Computed values

| Formula | Space group | Theory | Result |
|---|---|---|---|
| Mn4InAl | Cmmm | PBEsol | volume of the conventional unit cell 149.8 Å³; number of formula units Z 2 |
| CdInGaSe4 | I-4 | PBE | volume of the conventional unit cell (14 atoms) 397.2 Å³ |
| Cd5ZnP2BiAs | Amm2 | PBEsol | volume of the conventional unit cell 488.7 Å³; number of formula units Z 2 |
| SrAgPb | P63/mmc | r²SCAN+rVV10 | volume of the conventional unit cell (6 atoms) 167.6 Å³ |
| CaMo2O4 | I4_1/amd | r2SCAN | volume of the conventional unit cell (Z = 4) 338.4 Å³ |
| B2 CoFe | Pm-3m | PBEsol | volume of the conventional unit cell 22.04 Å³; number of formula units Z 1 |
| CsVN2 | Fd-3m | r2SCAN | volume of the conventional unit cell 575.4 Å³; number of formula units Z 8; volume per atom 17.98 Å³ |
| MnCo2Ga8 | Cmmm | PBEsol | volume of the conventional unit cell 341.8 Å³; number of formula units Z 2 |
| Sr2WCrO6 | P4/mmm | PET-OMat-S (machine-learned potential) | volume of the conventional unit cell (Z = 1) 129.2 Å³ |
| ditantalum pentoxide (Ta2O5) | Pmm2 | PBEsol | volume of the conventional unit cell 173.5 Å³; number of formula units Z 2 |
| Sr2NiH5 | I4mm | r2SCAN | volume of the conventional unit cell (Z = 2) 206.2 Å³; volume per atom 12.89 Å³ |
| Fe2Co | Fmmm | MEAM (force field) | volume of the conventional unit cell (12 atoms) 138.1 Å³ |